Simulation summary

crystal; symmetry; functional; 3p orbital population per Al atom (occupied states); occupied Al 3p band center relative to the Fermi level [eV]
Sr4CaAl9; R-3m; r2SCAN; 2.5; -2.38